Simulation summary

Sr2LaO3 (C2/m, monoclinic) / r2SCAN meta-GGA / theoretical density: 5.86 g/cc / energy above the convex hull of competing phases: 50 meV atom⁻¹ / E_coh per atom: 5.65 eV per atom / DOS at E_F: 0.11 per eV per atom
a-Si0.58Mg0.42O1.58 / a learned potential / mass per unit volume: 2.528 g/cc / number density: 75.876 atoms/nm³ / mean cation coordination number: 4.299
Ag2InGaPo4 (I-4) / HSE06+D3 / theoretical density: 7.60 g/cc / energy above the convex hull of competing phases: 59 meV atom⁻¹
SbBN2 (P2_1/m, monoclinic) / r2SCAN+D3(BJ) / theoretical density: 3.734 g/cc / avg. NN distance r_NN: 1.614 Å / a: 7.578 Å / unit-cell parameter b: 2.598 Å / cell parameter along the c axis: 7.967 Å / lattice angle β of the conventional cell: 114.4 deg
SrLaCuSe3 (Pnma, orthorhombic) / r2SCAN meta-GGA / theoretical density: 5.78 g/cc / energy above the convex hull of competing phases: 13 meV atom⁻¹ / E_coh per atom: 4.69 eV per atom
Al4AsP3 (P63mc) / r2SCAN+rVV10 / theoretical density: 2.73 g/cc / energy above the convex hull of competing phases: 8 meV atom⁻¹ / E_coh per atom: 4.28 eV per atom
ThCu2P2 (P-3m1, trigonal) / LAK / theoretical density: 7.45 g/cc / energy above the convex hull of competing phases: -80 meV atom⁻¹
chalcopyrite ZnSiSb2 / r2SCAN meta-GGA / theoretical density: 5.094 g/cc / avg. NN distance r_NN: 2.605 Å / a: 6.064 Å / cell parameter along the c axis: 11.95 Å / average distance between Sb and its 4 nearest neighbours: 2.613 Å
DyCu2P2 (P-3m1) / r2SCAN meta-GGA / theoretical density: 6.98 g/cc / DOS at E_F: 0.441 per eV per atom
Cu2MgSiTe4 (Pmn2_1, orthorhombic) / r2SCAN+rVV10 / theoretical density: 5.22 g/cc / energy above the convex hull of competing phases: 27 meV atom⁻¹ / E_coh per atom: 3.43 eV per atom
PdRuO2 (P2_1/m, monoclinic) / r2SCAN meta-GGA / theoretical density: 8.48 g/cc / energy above the convex hull of competing phases: 167 meV atom⁻¹ / E_coh per atom: 4.75 eV per atom / DOS at E_F: 0.19 per eV per atom
Ag2InGaO4 (P-31m, trigonal) / r2SCAN meta-GGA / theoretical density: 7.224 g/cc / avg. NN distance r_NN: 2.051 Å / a: 5.433 Å / cell parameter along the c axis: 12.52 Å
a-Al0.88Si0.12OxNy (N/(N+O) = 0.5) / r2SCAN+rVV10 (remark: a learned potential made the glass) / mass per unit volume: 3.09 g/cc
Zr15GaSi16 (C2, monoclinic) / r2SCAN meta-GGA / theoretical density: 5.56 g/cc / energy above the convex hull of competing phases: 64 meV atom⁻¹ / E_coh per atom: 5.94 eV per atom / DOS at E_F: 0.27 per eV per atom
ScInTe3 (R3m) / r2SCAN meta-GGA / theoretical density: 5.29 g/cc / energy above the convex hull of competing phases: 11 meV atom⁻¹ / E_coh per atom: 3.59 eV per atom
a-Si0.83P0.17O2.085 / r2SCAN+rVV10 (remark: a learned potential made the glass) / mass per unit volume: 2.33 g/cc